Simulation summary

crystal	space group	theory	result	measured
hexagonal Au2 Ba2 P1 Sn1	P-6m2, No. 187	DFT-r2SCAN	rigidity modulus 24.8 GPa; modulus of elasticity in tension 64.5 GPa; Poisson's coefficient ν 0.30; density ρ 7.79 g/cm3; K 51.8 GPa; universal anisotropy factor A_U 0.26	-
rhombohedral Ba3 In1 Lu2 O9 Y1	R3, No. 146	DFT-r2SCAN	rigidity modulus 55 GPa; modulus of elasticity in tension 142 GPa	-
tetragonal Si2 Zr3	P4/mbm, No. 127	DFT-r2SCAN	rigidity modulus 94 GPa; modulus of elasticity in tension 231 GPa	-
tetragonal ditungsten boride	I4/mcm, No. 140	DFT-r2SCAN	rigidity modulus 168 GPa; modulus of elasticity in tension 435 GPa; Poisson's coefficient ν 0.29; density ρ 17.1 g/cm3; K 349 GPa; universal anisotropy factor A_U 0.03	density 17.13 g/cm³ (X-ray density)
Ba3AlS4Cl	Pnma	DFT-r2SCAN	rigidity modulus 22 GPa; modulus of elasticity in tension 55 GPa	-
Ca3C18F2	P-62m	r²SCAN+rVV10	rigidity modulus 82 GPa; modulus of elasticity in tension 206 GPa	-
monoclinic Ag1 B3 Ba1 S6	Cc, No. 9	DFT-r2SCAN	rigidity modulus 9.7 GPa; modulus of elasticity in tension 25.8 GPa; Poisson's coefficient ν 0.34; density ρ 3.11 g/cm3; K 20.9 GPa; universal anisotropy factor A_U 3.6	-
tetragonal Se1 Te1	I4/mmm, No. 139	r²SCAN+rVV10	rigidity modulus 19.0 GPa; modulus of elasticity in tension 51.8 GPa; Poisson's coefficient ν 0.36; density ρ 6.30 g/cm3; K 59.4 GPa; universal anisotropy factor A_U 6.4	-
hexagonal Rh3 Zr5	P63/mcm, No. 193	DFT-r2SCAN	rigidity modulus 33.9 GPa; modulus of elasticity in tension 94.5 GPa; Poisson's coefficient ν 0.39; density ρ 8.26 g/cm3; K 149 GPa; universal anisotropy factor A_U 0.22	-
C6H3O3NI2	P-1	r²SCAN+rVV10	rigidity modulus 7.7 GPa; modulus of elasticity in tension 19.6 GPa; Poisson's coefficient ν 0.27; density ρ 3.08 g/cm3; K 12.1 GPa; universal anisotropy factor A_U 7.0	-
orthorhombic Ir2 Ti1	Cmmm, No. 65	DFT-r2SCAN	rigidity modulus 141 GPa; modulus of elasticity in tension 364 GPa; Poisson's coefficient ν 0.29; density ρ 16.5 g/cm3; K 287 GPa; universal anisotropy factor A_U 0.56	-
orthorhombic B6 Er2 Ni3	Cmmm, No. 65	DFT-r2SCAN	rigidity modulus 150 GPa; modulus of elasticity in tension 362 GPa; Poisson's coefficient ν 0.20; density ρ 8.47 g/cm3; K 202 GPa; universal anisotropy factor A_U 0.06	-
monoclinic Bi1 Ca1 O5 P1	P21/c, No. 14	r²SCAN+rVV10	rigidity modulus 35 GPa; modulus of elasticity in tension 92 GPa	-
Sc2Ni2Tl	Cmmm	DFT-r2SCAN	rigidity modulus 37 GPa; modulus of elasticity in tension 99 GPa	-
Ba2MgPd3As4	P-4m2	DFT-r2SCAN	rigidity modulus 36.9 GPa; modulus of elasticity in tension 95.3 GPa; Poisson's coefficient ν 0.29; density ρ 7.00 g/cm3; K 76.6 GPa; universal anisotropy factor A_U 0.31	-
monoclinic In2 S8 Zn5	P2, No. 3	DFT-r2SCAN	rigidity modulus 28 GPa; modulus of elasticity in tension 72 GPa	-
triclinic C12H22N10O8	P-1, No. 2	r²SCAN+rVV10	rigidity modulus 7.6 GPa; modulus of elasticity in tension 20.6 GPa; Poisson's coefficient ν 0.35; density ρ 1.65 g/cm3; K 20.9 GPa; universal anisotropy factor A_U 5.0	-
tetragonal Fe2 Ga4 Mg3 Te12	I-42m, No. 121	r²SCAN+rVV10	rigidity modulus 15 GPa; modulus of elasticity in tension 38 GPa	-
orthorhombic Co1 Pt1 Zr2	Pmc21, No. 26	DFT-r2SCAN	rigidity modulus 41.8 GPa; modulus of elasticity in tension 115 GPa; Poisson's coefficient ν 0.37; density ρ 10.2 g/cm3; K 148 GPa; universal anisotropy factor A_U 0.82	-
orthorhombic B6 Mg3 Rh8	Fmmm, No. 69	DFT-r2SCAN	rigidity modulus 84.5 GPa; modulus of elasticity in tension 219 GPa; Poisson's coefficient ν 0.30; density ρ 7.45 g/cm3; K 178 GPa; universal anisotropy factor A_U 0.51	-
tetragonal Co2 Cu1 Hf3	P4/mmm, No. 123	DFT-r2SCAN	rigidity modulus 71.9 GPa; modulus of elasticity in tension 185 GPa; Poisson's coefficient ν 0.29; density ρ 12.3 g/cm3; K 145 GPa; universal anisotropy factor A_U 0.05	-
tetragonal Ge1 Sb1 Zr1	P4/nmm, No. 129	DFT-PBEsol	rigidity modulus 81 GPa; modulus of elasticity in tension 196 GPa	-
Ba2Ni2In3	C2/m	DFT-r2SCAN	rigidity modulus 21.4 GPa; modulus of elasticity in tension 56.2 GPa; Poisson's coefficient ν 0.31; density ρ 6.78 g/cm3; K 48.4 GPa; universal anisotropy factor A_U 0.85	-
rhombohedral Ga3 Mn1 Ni4	R-3m, No. 166	DFT-r2SCAN	rigidity modulus 53 GPa; modulus of elasticity in tension 144 GPa	-